Calculated properties

Ga2Sc3N5 [#12] by LC-ωPBE -> volume of the conventional unit cell 207.7 Å³, number of formula units Z 2
Hf2N2S [#164] by DFT-PBE -> unit cell volume (Z = 1) 72.20 Å³
silver zinc phosphate [#82] by DFT (r2SCAN) -> cell volume 198.5 Å³, number of atoms in the cell 14, volume per atom 14.18 Å³
La3PtSi3 [C2/m] by DFT (r2SCAN) -> unit cell volume (Z = 4) 682.1 Å³, volume per atom 24.36 Å³
ordered BaMg2.5Zn1.5 [#72] by DFT (r2SCAN) -> cell volume V (40 atoms) 1104 Å³
RbU2Se6 [#71] by DFT (r2SCAN) -> cell volume 517.9 Å³, number of formula units Z 2
K2Sn2O3 [#199] by DFT (r2SCAN) -> unit-cell volume (Z = 4) 584.6 Å³
SnPtGe [#216] by SOGGA -> conventional cell volume 240.2 Å³, number of atoms in the cell 12
LaAuS2 [#166] by hybrid DFT (HSE06) -> cell volume (hexagonal axes, 12 atoms) 374.1 Å³
SnHgS2 [#5] by optB88-vdW -> unit-cell volume (8 atoms) 207.6 Å³
Ca2Cd2SiGe [#74] by DFT (r2SCAN) -> unit-cell volume 562.9 Å³, number of formula units Z 4, volume per atom 23.45 Å³
Y2Rh4TlPb [#166] by DFT (r2SCAN) -> cell volume (hexagonal axes, 24 atoms) 445.2 Å³